Calculated properties

Within HSE06, KInO [#12] is found to have a calculated direct gap Eg^dir of 1.43 eV and a calculated fundamental gap including spin–orbit effects of 0.87 eV.
Within r²SCAN+U, In2VO5 [#33] (at a temperature of 300 K) is found to have a phonon frequency at which cumulative κ_lat reaches 50% of the total of 57 1/cm and a phonon frequency at which cumulative κ_lat reaches 90% of the total of 176 1/cm.
Within r²SCAN+U+rVV10, Ni3(P2O7)2 [#2] is found to have an average Bader charge of Ni of 1.49 e, an average Bader charge of P of 3.89 e and an average Bader charge of O of -1.43 e.
Cu2HgSnTe3Se [#8] was studied in r²SCAN+SOC (remark: The undoped crystal's own electrons and holes change the coefficient by 10 μV/K or more up to 10²⁰ per cm³ at 300 K, up to 10²⁰ at 600 K and up to 10²⁰ at 900 K, and the second set's often at heavier doping and lower temperature too. Those values, of which some even have their sign reversed, hang on the overlap, and on giving electrons and holes the same relaxation time. r2SCAN can close a real gap. HSE06 gives these bands a gap of 0.15 eV), where its electrical conductivity per relaxation time σ/τ of the undoped material in its most conductive direction at 300 K equals 7.5 ×10¹⁸ per Ω m s, its electrical conductivity per relaxation time σ/τ of the undoped material in its most conductive direction at 600 K equals 9.6 ×10¹⁸ per Ω m s, its electrical conductivity per relaxation time σ/τ of the undoped material in its most conductive direction at 900 K equals 13 ×10¹⁸ per Ω m s, its σ2/τ (undoped, 300 K) equals 6.4 ×10¹⁸ per Ω m s, its σ2/τ (undoped, 600 K) equals 8.0 ×10¹⁸ per Ω m s and its σ2/τ (undoped, 900 K) equals 11 ×10¹⁸ per Ω m s.
Ca4Sn3O10 [#139] was studied in rigid-ion Morse (force field) (remark: without LO-TO splitting), where its highest phonon wavenumber at q = 0 (without LO–TO splitting) equals 792 1/cm.
rhombohedral NiS(10-11)/trigonal SnS2(0001) was studied in r²SCAN+rVV10 (remark: this method failed a lab check: work of separation), where its work of separation (WoS) equals 0.26 J/m^2.
Within r²SCAN+U, NaWO3 [Pm-3m] is found to have a magnitude of ms(W) with SOC of 0.27 Bohr magnetons.
SnHg2Cd2S5 [Imm2] was studied in r²SCAN-L, where its electron effective mass m* equals 0.19 m0.
Within DD-RSH-CAM, H at an interstitial site in TiAs2O7 [#15] is found to have an ε(+1/0) − Ev of 4.28 eV.
Na3MnGa3O8 [#166] was studied in r²SCAN+U, where its n-type DOS effective mass equals 1.9 m0, its electron effective density of states (Nc) at 300 K equals 6.7e+19 per cm³, its E(next same-spin CB) − E(lowest CB) equals 0.29 eV, its mh equals 2.7 m0, its mdh* equals 6.5 m0 and its 300 K effective density of valence-band states NV equals 4.1e+20 per cm³.
Within AM05, LaMn2GeSi [I4mm] (+0.5% biaxial strain in the (001) plane) is found to have a net magnetization of 0.71 μB/atom.
The (10-11) facet of Ba6MgF14 [#148] was studied in r2SCAN, where its surface energy equals 0.40 J/m^2.
La2NiPt3Ge4 [#115] was studied in r2SCAN, where its ρλ along the worst axis equals 46.2 ×10⁻¹⁶ Ω m².
Within r²SCAN+rVV10, Ac2TeS2 [#164] is found to have an average volume per atom of 33.1 Å³ per atom.
CsAgH2 [#122] was studied in r2SCAN, where its average volume per atom equals 19.6 Å³ per atom.
Within r²SCAN+rVV10, RaBi2O4 [#12] is found to have an electric field gradient Vzz at Ra of 26.4 ×10²¹ V/m² and a (Vxx − Vyy)/Vzz at the Ra site of 0.56.
Hf2B3C [#44] was studied in PBEsol (remark: doubtful: the cell and its end members may not have kept one structure), where its formation energy referenced to the P6/mmm phases of HfB2 and HfC2 equals 63.87 meV atom⁻¹.
Within r²SCAN+rVV10, FrNa2AsS4 [#121] is found to have a ΔE_hull of 30 meV atom⁻¹, a theoretical density of 3.44 g/cm³ and a heat of formation with spin-orbit effects included of -0.944 eV atom⁻¹.
Within r2SCAN, MgZr(BO3)2 [R-3] is found to have a ΔE_hull of 16 meV atom⁻¹, a cohesion energy of 6.72 eV atom⁻¹ and a theoretical density of 3.91 g/cm³.
HgAu2F8 [#124] was studied in r2SCAN, where its in-plane (ab) electron effective mass equals 2.0 m0 and its effective mass of electrons along the crystallographic c axis equals 0.85 m0.
K2BeSnSe4 [#82] was studied in r²SCAN+rVV10, where its n-type DOS effective mass equals 0.43 m0, its electron effective density of states (Nc) at 300 K equals 7.2e+18 per cm³, its energy difference between the first and second conduction bands equals 1.36 eV, its mh equals 0.69 m0, its mdh* equals 0.70 m0 and its 300 K effective density of valence-band states NV equals 1.5e+19 per cm³.
Within r2SCAN, Hf2IrSi2 [#71] is found to have a lightness (L*) of 74, a colour parameter a* of 2, a yellowness (b*) of 2 and a C*ab of 3.
Sr2IrAgC [#123] was studied in r2SCAN, where its bulk modulus B equals 70 GPa.
Fe2Co5Ge [Pbam] was studied in r2SCAN, where its net magnetization equals 1.72 μB/atom.